Computed values

Calculations on tetragonal GaMgPt$_6$ in P4/mmm with HSE06 yield a formation energy from the elements of -0.64 eV atom⁻¹.

With r2SCAN, we obtain for the 193Ir Mössbauer resonance in monoclinic Ir$_7$Rh$_5$ in C2/m a ⟨δ⟩ relative to Ir metal of 0.32 mm/s.

With r2SCAN, we obtain for LiTaOsSn in F-43m a convex hull distance ΔE$_{hull}$ of 20 meV/atom, a cohesive energy (E$_{coh}$) of 5.57 eV atom⁻¹, a volumetric mass density of 13.08 g/cm³ and a formation energy with SOC of -0.336 eV atom⁻¹.

Calculations on orthorhombic B$_2$NiW$_2$ in Immm with PBEsol yield a K$_0$ of 349 GPa.

With r2SCAN+U, we obtain for CoAlO3 in R3c (no spin) a volume of 8.5 Å^3/atom.

Calculations on tetragonal NiRhZn$_2$ in P4/mmm with r2SCAN yield a formation energy from the elements of -0.37 eV atom⁻¹.

With r2SCAN, we obtain for a (001)-oriented surface of tetragonal CaCu$_2$Si$_2$ in I4/mmm (outermost layer half a layer of Ca, subsurface Si) a surface relaxation Δz of the outer Ca atoms (relative to the slab center, outward positive) of -0.27 Å.

Calculations on Mo on V's site in InVO4 in Cmcm with DD-RSH-CAM (remark: further charges may be stable) yield a (0/+) charge transition level above the VBM of 4.71 eV and a (0/+) charge transition level below the CBM of 1.67 eV.